First-principles data

Task: estimate the rSCAN result for Be2C in Fm-3m.
Answer: cell volume (Z = 4) 80.24 Å³ and volume per atom 6.686 Å³

Q: What does MACE-MPA-0 (machine-learned potential) give for FeSi-type PdAl?
A: The cell volume (8 atoms) is 117.0 Å³ and the volume per atom is 14.62 Å³.

Q: What does SevenNet-0 (machine-learned potential) give for orthorhombic NbNi<sub>2</sub>Si<sub>2</sub> in Fmmm?
A: The cell volume (20 atoms) is 263.5 Å³.

Q: What does r2SCAN-L give for hexagonal Mg<sub>3</sub>Ni<sub>2</sub>PdGa<sub>3</sub> in P-6?
A: The cell volume is 135.2 Å³ and the number of atoms in the cell is 9.

Q: What does DFT (r2SCAN) give for SrEuNBr in P2/m?
A: The cell volume (8 atoms) is 189.0 Å³.

Task: estimate the Stillinger-Weber (force field) result for rhombohedral Cd<sub>3</sub>ZnSTe<sub>3</sub> in R3m.
Answer: cell volume (hexagonal axes) 722.5 Å³ and number of atoms in the cell 24

Q: What does DFT (PBE) give for cubic In<sub>3</sub>GaP<sub>4</sub> in P-43m?
A: The cell volume is 199.6 Å³ and the number of formula units Z is 1.

Task: estimate the DFT (PBEsol) result for tetragonal YRu<sub>2</sub>Ga<sub>2</sub>B in P4/mmm.
Answer: cell volume (Z = 1) 91.97 Å³

Q: What does DFT (r2SCAN) give for Ag2HgSnSeS3 in Cm?
A: The cell volume (16 atoms) is 407.9 Å³.

Q: What does GFN1-xTB (tight binding) give for monoclinic In<sub>4</sub>P<sub>2</sub>AsSb in Cm?
A: The cell volume is 457.8 Å³ and the number of formula units Z is 2.

Q: What does revPBE give for InGaSc2O6 in Cm?
A: The cell volume (20 atoms) is 269.5 Å³.

Q: What does DFT (LDA) give for monoclinic NaTlSe<sub>2</sub>S in Cm?
A: The cell volume is 251.9 Å³, the number of atoms in the cell is 10 and the volume per atom is 25.19 Å³.

Q: What does r2SCAN+U give for monoclinic Li<sub>4</sub>NiFe<sub>3</sub>O<sub>8</sub> in Cm?
A: The cell volume (Z = 2) is 346.9 Å³.

Task: estimate the PBEsol+D3(BJ) result for hexagonal AuAg<sub>2</sub>Bi in P-6m2.
Answer: cell volume (4 atoms) 78.03 Å³

Task: estimate the DFT (r2SCAN) result for monoclinic Li<sub>3</sub>PdIn<sub>2</sub>O<sub>6</sub> in C2/m.
Answer: cell volume 253.0 Å³ and number of formula units Z 2

Q: What does DFT (r2SCAN) give for cubic TiVW<sub>2</sub> in Fm-3m?
A: The cell volume (Z = 4) is 241.3 Å³.

Q: What does DFT (PBEsol) give for cubic TiMo<sub>3</sub> in Fm-3m?
A: The cell volume (16 atoms) is 243.4 Å³.

Q: What does DFT (r2SCAN) give for hexagonal Zr<sub>2</sub>TaWC<sub>4</sub> in P6<sub>3</sub>/mmc?
A: The cell volume is 187.0 Å³ and the number of atoms in the cell is 16.

Task: estimate the DFT (PBEsol) result for cubic MgTiIrGa in F-43m.
Answer: cell volume (Z = 4) 235.8 Å³

Q: What does MACE-MPA-0 (machine-learned potential) give for rhombohedral Ca<sub>4</sub>RhAu<sub>3</sub> in R-3m?
A: The cell volume (hexagonal axes, 24 atoms) is 554.6 Å³.

Task: estimate the BLYP result for hexagonal In<sub>2</sub>O<sub>3</sub> in P6<sub>3</sub>/mmc.
Answer: cell volume (Z = 2) 147.3 Å³

Task: estimate the r2SCAN+rVV10 result for rhombohedral SiSb<sub>2</sub>S<sub>4</sub> in R-3m.
Answer: cell volume (hexagonal axes) 468.5 Å³ and number of formula units Z 3

Q: What does DFT (PBEsol) give for Fe3Co3Pt2 in Fmmm?
A: The cell volume is 385.5 Å³, the number of atoms in the cell is 32 and the volume per atom is 12.05 Å³.

Task: estimate the DFT (r2SCAN) result for tetragonal Fe<sub>2</sub>Pd<sub>3</sub>Au in P4/mmm.
Answer: cell volume (6 atoms) 87.40 Å³

Task: estimate the optB88-vdW result for orthorhombic TaW<sub>2</sub>MoP<sub>4</sub> in Pmm2.
Answer: cell volume 120.6 Å³ and number of atoms in the cell 8

Task: estimate the DFT (PBEsol) result for Mn2FeC6As6 in P-31m.
Answer: cell volume 292.1 Å³ and number of atoms in the cell 15

Q: What does PET-OMat-S (machine-learned potential) give for tetragonal TiCo<sub>5</sub>Ge<sub>4</sub> in P4/mmm?
A: The cell volume (10 atoms) is 126.6 Å³.

Q: What does DFT (r2SCAN) give for cubic Cd<sub>3</sub>ZnS<sub>4</sub> in P-43m?
A: The cell volume is 189.6 Å³ and the number of formula units Z is 1.

Task: estimate the MACE-MPA-0 (machine-learned potential) result for orthorhombic Ca<sub>3</sub>NAs.
Answer: cell volume (Z = 4) 431.5 Å³

Q: What does r2SCAN+rVV10 give for triclinic C<sub>10</sub>H<sub>11</sub>N<sub>3</sub>O<sub>4</sub> in P-1?
A: The cell volume (Z = 2) is 490.6 Å³.

Q: What does DFT (PBEsol) give for triclinic CuInS<sub>2</sub> in P1 (remark: doubtful: it relaxed to a cell whose proportions differ from the given one's by over 8%)?
A: The cell volume is 332.8 Å³ and the number of formula units Z is 4.

Q: What does DFT (LDA) give for MoSeTe in P-3m1?
A: The cell volume is 128.8 Å³, the number of formula units Z is 2 and the volume per atom is 21.47 Å³.